First-principles data

compound  symmetry  theory  result
TaNbAl<sub>6</sub>  P4/mmm, No. 123  r2SCAN  volume of the conventional unit cell 125.6 Å³; number of formula units Z 1
NaCl-type scandium monocarbide  -  r2SCAN  volume of the conventional unit cell (Z = 4) 102.4 Å³
Cs<sub>2</sub>Zr(BO<sub>3</sub>)<sub>2</sub>  R-3m, No. 166  r2SCAN  volume of the conventional unit cell (hexagonal axes) 526.7 Å³; number of atoms in the cell 33; volume per atom 15.96 Å³
La<sub>2</sub>IrAg  R3m, No. 160  r2SCAN  volume of the conventional unit cell (hexagonal axes) 349.0 Å³; number of formula units Z 3
La<sub>2</sub>GeSi  Amm2, No. 38  PET-OMAD-S (machine-learned potential)  volume of the conventional unit cell 205.3 Å³; number of formula units Z 2; volume per atom 25.66 Å³
LaCo2As3  Amm2  r²SCAN+rVV10  volume of the conventional unit cell (Z = 2) 212.6 Å³
Ta<sub>8</sub>Ru  I4/mmm, No. 139  MACE-MPA-0 (machine-learned potential)  volume of the conventional unit cell 318.6 Å³; number of formula units Z 2; volume per atom 17.70 Å³
LiBeP  P63/mmc  MACE-MPA-0 (machine-learned potential)  volume of the conventional unit cell 87.65 Å³; number of atoms in the cell 6
Ag<sub>2</sub>Mg<sub>5</sub>Cd<sub>3</sub>I<sub>18</sub>  P321, No. 150  r²SCAN+rVV10  volume of the conventional unit cell 949.8 Å³; number of formula units Z 1
Tl<sub>2</sub>SrO<sub>2</sub>  P-3m1, No. 164  r2SCAN  volume of the conventional unit cell 106.6 Å³; number of atoms in the cell 5
ordered Mg<sub>0.5</sub>Zn<sub>0.5</sub>SiAs<sub>2</sub>  I-4, No. 82  HSE06  volume of the conventional unit cell 360.8 Å³; number of atoms in the cell 16; volume per atom 22.55 Å³
LuHI  R-3m, No. 166  BEEF-vdW  volume of the conventional unit cell (hexagonal axes) 419.5 Å³; number of formula units Z 6; volume per atom 23.30 Å³
PtCu  Pm-3m, No. 221  MACE-MPA-0 (machine-learned potential)  volume of the conventional unit cell (2 atoms) 27.61 Å³
cubic double perovskite strontium aluminum tantalate  -  PBEsol  volume of the conventional unit cell 469.6 Å³; number of formula units Z 4; volume per atom 11.74 Å³
Mg<sub>6</sub>O<sub>5</sub>Se  C2/m, No. 12  PBEsol  volume of the conventional unit cell (Z = 2) 269.0 Å³
AuHf₄N₂S  No. 187  BLYP  volume of the conventional unit cell 127.0 Å³; number of atoms in the cell 8; volume per atom 15.88 Å³